{"compound": "Ba3TiO5", "space_group": "P63mc", "system": "element: O, temperature: 1200, vacancies: 2", "method": "PET-MAD corrected by r2SCAN, by classical dynamics", "remark": "an upper limit", "log10 of the O tracer diffusion coefficient (or its upper bound) at 1200 K with 2% O vacancies, from MD with a DFT-corrected potential [cm²/s]": -7.32, "log σ_ion (or upper bound) for O at T = 1200 K and 2% O-site vacancy concentration [log₁₀ of S/cm]": -2.09}